At the MACE-MPA-0 (machine-learned potential) level, Hf2TaNbC4 [Pmm2] shows a lowest zone-centre optic mode frequency (negative when imaginary) of 111.5 cm⁻¹.